Calculated properties

[GGA-PBEsol] RuCo3Ni3 (R3m): unit cell volume (hexagonal axes, Z = 3) = 229.6 Å³
[GGA-PBE] orthorhombic Sc₃Co₂Ge₃ (No. 63): unit cell volume = 531.5 Å³, number of formula units Z = 4
[r2SCAN+rVV10] monoclinic Ag₃AlP₂ (No. 3): unit cell volume = 1456 Å³, number of formula units Z = 13, volume per atom = 18.67 Å³
[LDA] orthorhombic AlB₂P₃ (No. 42): cell volume = 436.0 Å³, number of formula units Z = 4
[r²SCAN] BiO2 (C2/c): unit cell volume (24 atoms) = 343.2 Å³, volume per atom = 14.30 Å³
[PET-OMAD-S (machine-learned potential)] trigonal B₃N₂As (No. 156): volume of the unit cell (6 atoms) = 49.27 Å³, volume per atom = 8.212 Å³
[LDA] Al2B4N5P (Cm): conventional cell volume (Z = 2) = 236.3 Å³
[MACE-MPA-0 (machine-learned potential)] rhombohedral VNbCN (No. 160): conventional cell volume (hexagonal axes) = 121.1 Å³, number of formula units Z = 3
[GGA-PBEsol] Na3Cu3P2Se7S (P1): volume of the conventional unit cell (16 atoms) = 362.4 Å³
[r2SCAN+rVV10] monoclinic InGa₃O₆ (No. 8): unit cell volume = 228.2 Å³, number of formula units Z = 2
[GGA-PBEsol] cubic MgSe (No. 217): unit-cell volume = 527.6 Å³, number of formula units Z = 8, volume per atom = 32.98 Å³
[PET-OMat-S (machine-learned potential)] LiAgHgBr4 (I-4): cell volume V = 456.7 Å³, number of atoms in the cell = 14
[r²SCAN] tetragonal TiWRe (No. 99): volume of the conventional unit cell (Z = 2) = 91.86 Å³
[LDA] RuCu3Al8 (C222): cell volume = 346.8 Å³, number of atoms in the cell = 24, volume per atom = 14.45 Å³
[r2SCAN+D3(BJ)] rhombohedral TeS₂ (No. 166): conventional cell volume (hexagonal axes, 9 atoms) = 223.7 Å³, volume per atom = 24.85 Å³
[r²SCAN] tetragonal YbPd₂Ge₂ (No. 139): cell volume = 183.6 Å³, number of formula units Z = 2